According to TM, LiLuS2 (R-3m) has a unit cell volume (hexagonal axes) of 224.7 Å³ and a number of formula units Z of 3.